{"compound": "NaSnN", "space_group": "P63mc", "method": "vdW-DF3-opt2", "magnetic moment per formula unit [μB]": 0.00}
{"compound": "CrSc₆S₈", "space_group": "I4/mmm, #139", "method": "DFT (r2SCAN)", "remark": "the magnetic order is undecided", "magnetic moment per formula unit [μB]": 3.83}
{"compound": "half-Heusler RhTiSb", "method": "DFT (r2SCAN)", "magnetic moment per formula unit [μB]": 0.00}
{"compound": "Sc5MnPd4", "space_group": "P4/mmm", "method": "LDA (VWN)", "remark": "another spin order may be lower", "magnetic moment per formula unit [μB]": 2.21}
{"compound": "Ti₅Ga₂N₃", "space_group": "R-3m, #166", "method": "DFT (r2SCAN)", "magnetic moment per formula unit [μB]": 0.00}
{"compound": "Mg₂SrBaSe₄", "space_group": "Cm, #8", "method": "r2SCAN+rVV10", "magnetic moment per formula unit [μB]": 0.00}
{"compound": "rock-salt indium phosphide", "method": "DFT (r2SCAN)", "magnetic moment per formula unit [μB]": 0.00}
{"compound": "Ti2Co3Ni2Al3", "space_group": "P4mm", "method": "MS0", "remark": "another spin order may be lower", "magnetic moment per formula unit [μB]": 3.94}
{"compound": "FePtNi14", "space_group": "Amm2", "method": "DFT (r2SCAN)", "remark": "another spin order may be lower", "magnetic moment per formula unit [μB]": 14.10}
{"compound": "Ba3NiV2O9", "space_group": "P63/mmc", "method": "PBE+U", "remark": "another spin order may be lower", "magnetic moment per formula unit [μB]": 2.00}
{"compound": "Cd₄Se₃S", "space_group": "I-42m, #121", "method": "r2SCAN+rVV10", "magnetic moment per formula unit [μB]": 0.00}
{"compound": "Ga₆Mn", "space_group": "P2₁/m, #11", "method": "DFT (r2SCAN)", "magnetic moment per formula unit [μB]": 0.00}
{"compound": "NiFeSrP₂", "space_group": "I-4m2, #119", "method": "DFT (r2SCAN)", "magnetic moment per formula unit [μB]": 0.00}
{"compound": "Cr₇Ba₈TlF₄₀", "space_group": "P1, #1", "method": "r2SCAN+U", "remark": "the magnetic order is undecided", "magnetic moment per formula unit [μB]": 3.00}
{"compound": "Nb₂Ta₃Co₂Ba₇O₂₁", "space_group": "R-3m, #166", "method": "DFT (r2SCAN)", "magnetic moment per formula unit [μB]": 1.00}
{"compound": "Ga₃SeS₂", "space_group": "C2/m, #12", "method": "DFT (r2SCAN)", "magnetic moment per formula unit [μB]": 0.00}
{"compound": "Ti3Tc2Sn", "space_group": "P4/mmm", "method": "DFT (r2SCAN)", "magnetic moment per formula unit [μB]": 0.00}
{"compound": "NbTi₂CrN₄", "space_group": "R3m, #160", "method": "DFT (PBEsol)", "remark": "another spin order may be lower", "magnetic moment per formula unit [μB]": 1.85}
{"compound": "B2 CuY", "method": "DFT (r2SCAN)", "magnetic moment per formula unit [μB]": 0.00}
{"compound": "Ta2FeRuAs2", "space_group": "Pm", "method": "DFT (r2SCAN)", "magnetic moment per formula unit [μB]": 0.00}
{"compound": "rubidium aluminate", "space_group": "Fd-3m, #227", "method": "DFT (r2SCAN)", "magnetic moment per formula unit [μB]": 0.00}
{"compound": "Pb₃Gd", "space_group": "Pm-3m, #221", "method": "DFT (r2SCAN)", "magnetic moment per formula unit [μB]": 0.00}
{"compound": "Al₂NiDy", "space_group": "Cmcm, #63", "method": "DFT (PBEsol)", "remark": "other calculations of this phase find no net moment", "magnetic moment per formula unit [μB]": 4.95}
{"compound": "Pt₂RuV", "space_group": "P4/mmm, #123", "method": "DFT (r2SCAN)", "remark": "doubtful", "magnetic moment per formula unit [μB]": 0.47}
{"compound": "PbAl2Te4", "space_group": "P4/nbm", "method": "r2SCAN+rVV10", "magnetic moment per formula unit [μB]": 0.00}
{"compound": "Be₃W₃H₁₆C₄O₁₂", "space_group": "P-43n, #218", "method": "r2SCAN+rVV10", "magnetic moment per formula unit [μB]": 0.00}
{"compound": "Nb3Ru2NiC3", "space_group": "Pmma", "method": "DFT (PBE)", "magnetic moment per formula unit [μB]": 0.00}
{"compound": "Mn3Fe3Pt2Ni2", "space_group": "P4mm", "method": "DFT-LDA", "remark": "another spin order may be lower", "magnetic moment per formula unit [μB]": 16.98}
{"compound": "ZnCo3Te4O12", "space_group": "P-1", "method": "DFT (PBEsol)", "remark": "not the ground state", "magnetic moment per formula unit [μB]": 9.0}
{"compound": "IrMnLiO₆", "space_group": "P-31c, #163", "method": "hybrid DFT (HSE06)", "remark": "doubtful; another spin order may be lower", "magnetic moment per formula unit [μB]": 1.00}
{"compound": "CsMnF4", "space_group": "P-62m", "method": "r2SCAN+U", "magnetic moment per formula unit [μB]": 0.00}
{"compound": "half-Heusler BiCuMg", "space_group": "F-43m, #216", "method": "r2SCAN+rVV10", "magnetic moment per formula unit [μB]": 0.00}